First-principles data

Sr-Co-Sn compound SrCoSn<sub>3</sub> (I4mm), Mössbauer signal from 119Sn nuclei / r²SCAN / mean isomer shift δ with respect to CaSnO<sub>3</sub> or SnO<sub>2</sub> 2.15 mm/s
Ba-Y-Pd-Sn compound Ba<sub>2</sub>YPd<sub>4</sub>Sn<sub>3</sub> (P-4m2), Mössbauer signal from 119Sn nuclei / r²SCAN / mean isomer shift δ with respect to CaSnO<sub>3</sub> or SnO<sub>2</sub> 1.82 mm/s
Ca-Ni-Sn compound Ca<sub>2</sub>NiSn<sub>2</sub> (C2/m), Mössbauer signal from 119Sn nuclei / r²SCAN / mean isomer shift δ with respect to CaSnO<sub>3</sub> or SnO<sub>2</sub> 1.92 mm/s
Ni-Sn compound Ni<sub>2</sub>Sn<sub>5</sub> (C2/c), Mössbauer signal from 119Sn nuclei / r²SCAN / mean isomer shift δ with respect to CaSnO<sub>3</sub> or SnO<sub>2</sub> 2.33 mm/s
Bi2Sn6Se9 (Cmcm), 119Sn Mössbauer spectrum / r²SCAN+rVV10 / mean isomer shift δ with respect to CaSnO<sub>3</sub> or SnO<sub>2</sub> 3.67 mm/s
Ca-Pd-In-Sn compound Ca<sub>2</sub>Pd<sub>4</sub>InSn<sub>3</sub> (P-4m2), Mössbauer signal from 119Sn nuclei / r²SCAN / mean isomer shift δ with respect to CaSnO<sub>3</sub> or SnO<sub>2</sub> 1.79 mm/s
Ho-Ni-Sn compound Ho<sub>2</sub>NiSn<sub>6</sub> (Cmmm), Mössbauer signal from 119Sn nuclei / r²SCAN / mean isomer shift δ with respect to CaSnO<sub>3</sub> or SnO<sub>2</sub> 2.06 mm/s